Computed values

crystal  space group  case  method  emission width at 300 K (electron capture at charge 0) [eV]
monoclinic I2 O6 S1  C2/c, monoclinic  N replacing O, Wyckoff site 8f, x = 0.22, y = 0.49, z = 0.14  r2SCAN+rVV10 with HSE06 band edges  0.60